DFT results

According to r2SCAN, an yttrium pentaphosphide(10-2) slab [#11] (top layer a half-occupied layer of P, then YP2) has a surface energy of 0.93 J/m2.
At the r2SCAN level, a V13Re2(110) slab [#2] shows a surface energy of 2.93 J/m2.